Computed values

## CdVF6 (P-1)
r2SCAN+U results
mean Bader charge (Cd): 1.58 e
mean Bader charge (V): 2.46 e
mean Bader charge (F): -0.67 e

## Ag2 Hg1 Se4 Si1 (I-42m)
HSE06 + spin-orbit coupling results
undoped conductivity over relaxation time (a, 600 K): 0.00078 ×10¹⁸ per Ω m s
undoped conductivity over relaxation time (a, 900 K): 0.030 ×10¹⁸ per Ω m s
undoped conductivity over relaxation time (c, 600 K): 0.00052 ×10¹⁸ per Ω m s
undoped conductivity over relaxation time (c, 900 K): 0.020 ×10¹⁸ per Ω m s

## O7 Se1 Te1 Zn2 (P21)
r2SCAN results
static dielectric constant: 9.9

## Zn4S3Se (P-4m2)
SG4 results
theoretical smallest direct gap: 1.748 eV

## CoNiPd2 (P4/mmm)
r2SCAN + spin-orbit coupling results
orbital moments (spins along c, Co): 0.109 μB
orbital moments (spins along c, Ni): 0.075 μB
orbital moments (spins along a, Co): 0.085 μB
orbital moments (spins along a, Ni): 0.079 μB

## Ni5P6TeO24 (R3)
HSE06 results
sizes of the largest moments within atomic spheres (Ni): 1.81 μB

## Cd1 La2 Rh3 (R-3m)
vdW-DF3-opt1 results
formation energy: -0.58 eV/atom

## RuO2F (Pnna), at 600 K
r2SCAN results
median free path (heat carriers): 20 nm
median speed (heat carriers): 2.4 km/s
median lifetime (heat carriers): 7.2 ps

## Pt1 Ru5 V6 (Immm)
r2SCAN results
electrons per atom (filled shells, V 3d): 3.8
band centre from the Fermi level (filled shells, V 3d): -2.47 eV
electrons per atom (filled shells, Ru 4d): 7.3
band centre from the Fermi level (filled shells, Ru 4d): -3.24 eV
electrons per atom (filled shells, Pt 5d): 8.8
band centre from the Fermi level (filled shells, Pt 5d): -4.55 eV

## manganous bromide (R-3m)
r2SCAN+U+rVV10 shifted to the HSE06 gap results
onset of direct absorption at 1 per μm: 4.94 eV
theoretical onset above band gap: 0.82 eV
onset of direct absorption at 10 per μm: 5.49 eV
direct absorption at 589 nm: 0.00 per μm
efficiency of an ideal solar cell 0.5 μm thick by direct absorption: 0.0 %

## Ba3 C3 N3 Ru1 (P63/m)
r2SCAN results
electrons per atom (filled shells, N 2p): 3.9
band centre from the Fermi level (filled shells, N 2p): -5.01 eV

## Al1 N1 Y3(2 1 1) (Pm-3m)
r2SCAN results
surface energy: 1.49 J/m2

## TaVBr6 (P-31m)
r2SCAN+U+rVV10 results
hole mass (in the ab plane): 8.0 m_e
hole mass (along c): 0.45 m_e

## Fm-3m RbI(100) on P63/mmc MoS2(0001)
r2SCAN+rVV10 with HSE06 band edges results
valence offset (film less substrate): -0.299 eV
conduction offset (film less substrate): 2.86 eV

## HfZr5C3N3 (Cm), -1.2% biaxial strain in the (001) plane
LDA results
theoretical band gap: 0.00 eV

## Ca1 F1 P1 Zn1 (P4/nmm)
r2SCAN results
volume: 16.4 Å³/atom